At the DFT-HSE06 level, Cd4Hg2SeTe5 (space group Cm, No. 8) (at 1 GPa) shows a maximum first-shell bond length around cadmium of 2.848 angstrom and a volumetric strain of -2.277 %.